LaAlS3 (lanthanum aluminum sulfide) (#167) / DFT (PBEsol) (remark: doubtful: the cell and its end members may not have kept one structure) / energy of mixing from La2S3 and Al2S3 in the R-3c structure: 3.723 meV/atom